Calculated properties

compound	space group	method	remark	result
orthorhombic Ta₂NbIr	Ama2	hybrid DFT (HSE06)	-	cell volume V (Z = 4) 270.2 Å³; volume per atom 16.89 Å³
cubic Mn₃Si	Pm3̄n	OFR2	doubtful	cell volume V (Z = 2) 85.27 Å³
Au3Bi3Te5Se	Cm	DFT-PBEsol	doubtful: the cells may differ in a second way, such as a distortion that only some of them made, so their differences needn't come from the stated change	cell volume V 707.6 Å³; number of formula units Z 2; volume per atom 29.48 Å³
trigonal CaSeO₂	P3	optB86b-vdW	-	cell volume V (Z = 3) 214.7 Å³